Simulation summary

r²SCAN+U gives Ca2MnO6Ta [P-1, No. 2] an unsigned quadrupole coupling constant (QCC) of Mn of 31.2 MHz, a highest ν_NQR(Mn) of 9.32 MHz, a Ta-site V_zz of -16.1 ×10²¹ V/m², an asymmetry parameter η of the Ta EFG tensor of 0.47, an unsigned quadrupole coupling constant (QCC) of Ta of 1236 MHz and a highest ν_NQR(Ta) of 259 MHz. r²SCAN gives Ti3ON3 [I-43m] a volume per atom of 10.7 Å3/atom.